Calculated properties

PBEsol+SOC predicts that MnRu in Pm-3m has a net magnetic moment of 3.04 μB/formula unit.